Calculated properties

DFT (r2SCAN) run on beta-NaFeO2-type lithium indium diselenide finished: average volume per atom = 26.4 Å³/atom